Calculated properties

At the HSE06, as a correction to r2SCAN+rVV10 level, the (0 1 1) facet of gadolinium niobium oxide (Gd3NbO7) [Cmcm] (remark: the crystal distorts in a learned potential) shows a surface HSE06 ionization potential of 6.98 eV and a surface EA (HSE06) of 2.68 eV.